First-principles data

GGA-PBEsol predicts that Sc2AlGaN4 (C2/m) has an ε(0) of 37.0.